First-principles data

LDA run on molybdenum zinc nitride Mo3Zn2N [P4132, No. 213] (remark: doubtful: it includes the strain energy of another functional's geometry) finished: E_form = -0.34 eV per atom
r²SCAN+U+rVV10 run on indium vanadium bromide In2VBr5 [Fmm2, No. 42] finished: abs(C_Q) for V = 12.7 MHz, highest V NQR frequency = 2.59 MHz